## Y6As5S (space group C2/m), neutral Y vacancy (site 2 of 2), 36-atom simulation cell
r2SCAN results
avg. 1NN radial relaxation around the defect (+ outward, − inward): 0.052 angstrom
max. displacement of host atoms: 0.145 angstrom

## erbium oxyselenide (space group P-3m1), electron carriers
HSE06 results
S (300 K, doping 1e+18 cm⁻³): -500 μV/K
S (300 K, doping 1e+19 cm⁻³): -306 μV/K
S (300 K, doping 1e+20 cm⁻³): -134 μV/K
S (300 K, doping 1e+21 cm⁻³): -36 μV/K